Calculated properties

| Compound | Symmetry | Case | Theory | Remark | Result |
|---|---|---|---|---|---|
| InGa5Sb6 | P3m1 | -3% biaxial strain in the (10-10) plane | PBEsol | - | lowest optical phonon at the zone centre (negative if imaginary) 22.06 cm⁻¹ |
| Ti-Cu compound Ti$_3$Cu | I4/mmm, tetragonal | - | PET-MAD-S 1.6 (machine-learned potential) | - | lowest optical phonon at the zone centre (negative if imaginary) 137.2 cm⁻¹ |
| Ba2BN2I | R-3m | - | PBEsol | - | lowest optical phonon at the zone centre (negative if imaginary) 36.75 cm⁻¹; mean electronic relative permittivity 4.162; mean lattice thermal conductivity at 300 K 2.532 W/(m K); lattice thermal conductivity across the c axis at 300 K 3.117 W/(m K); lattice thermal conductivity along the c axis at 300 K 1.363 W/(m K); mean lattice thermal conductivity at 300 K with a single isotope of each element 2.537 W/(m K) |
| chalcopyrite CuAlTe$_2$ | - | -0.8% biaxial strain in the (001) plane | PBEsol+D3 | - | lowest optical phonon at the zone centre (negative if imaginary) 40.20 cm⁻¹ |
| Na$_2$H$_6$GeO$_6$ | R-3, rhombohedral | - | SevenNet-l3i5 (machine-learned potential) | doubtful: it relaxed to a cell whose proportions differ from the given one's by over 8% | lowest optical phonon at the zone centre (negative if imaginary) 125.8 cm⁻¹ |
| Pt-Pd compound Pt$_3$Pd | I4/mmm, tetragonal | -1.5% biaxial strain in the (001) plane | HSE06 | - | lowest optical phonon at the zone centre (negative if imaginary) 69.68 cm⁻¹ |
| aluminum tungsten nitride AlWN$_3$ | Ama2, orthorhombic | - | PET-OMAD-S (machine-learned potential) | - | lowest optical phonon at the zone centre (negative if imaginary) 54.79 cm⁻¹ |
| rubidium barium magnesium antimonide Rb$_2$BaMgSb$_2$ | P-4m2, tetragonal | - | PBEsol | - | lowest optical phonon at the zone centre (negative if imaginary) 39.01 cm⁻¹ |
| Ga$_2$AsSb | P3m1, trigonal | +1.2% uniaxial strain along [11-20] | r²SCAN | - | lowest optical phonon at the zone centre (negative if imaginary) 40.12 cm⁻¹ |
| magnesium zinc aluminum selenide MgZnAl$_4$Se$_8$ | R3m, rhombohedral | - | MACE-MPA-0 (machine-learned potential) | - | lowest optical phonon at the zone centre (negative if imaginary) 48.49 cm⁻¹ |
| Be$_2$GeSiP$_4$ | I-4, tetragonal | - | PET-OMat-S (machine-learned potential) | - | lowest optical phonon at the zone centre (negative if imaginary) 161.4 cm⁻¹; mean lattice thermal conductivity at 300 K 69.17 W/(m K); lattice thermal conductivity across the c axis at 300 K 71.37 W/(m K); lattice thermal conductivity along the c axis at 300 K 64.76 W/(m K); mean lattice thermal conductivity at 300 K with a single isotope of each element 76.77 W/(m K) |
| Ge2Bi2S5 | P-3m1 | - | BEEF-vdW | - | lowest optical phonon at the zone centre (negative if imaginary) -106.6 cm⁻¹ |
| nickel arsenide Ni$_2$As | Fm-3m, cubic | - | HSE12 | - | lowest optical phonon at the zone centre (negative if imaginary) 195.3 cm⁻¹ |
| FrCsAt$_2$ | P4/mmm, tetragonal | - | PBEsol | - | lowest optical phonon at the zone centre (negative if imaginary) 30.06 cm⁻¹; mean electronic relative permittivity 3.969; long-wavelength refractive index (mean over directions) 1.992; birefringence (extraordinary less ordinary index) 0.000 |
| RbHSe | P2$_1$/m, monoclinic | - | PET-OMAD-S (machine-learned potential) | - | lowest optical phonon at the zone centre (negative if imaginary) 17.50 cm⁻¹ |
| zinc oxide ZnO | P6$_3$mc, hexagonal | - | LDA | - | lowest optical phonon at the zone centre (negative if imaginary) 65.12 cm⁻¹ |